Calculated properties

| crystal | space group | functional | 3d orbital population per V atom (occupied states) | V 3d-band center vs. EF (occupied states) [eV] | 3d orbital population per Zn atom (occupied states) | Zn 3d-band center vs. EF (occupied states) [eV] |
|---|---|---|---|---|---|---|
| V₆Zn₇ | R3̄m, #166 | r2SCAN meta-GGA | 4.1 | -1.40 | 9.9 | -7.51 |